DFT results

AsMoO6Rb in Fddd / r²SCAN / depth of the electron polaron state below the conduction band minimum 1.31 eV / EST (electron) 0.43 eV / self-trapping energy EST of an electron polaron on a metal or metalloid atom 0.43 eV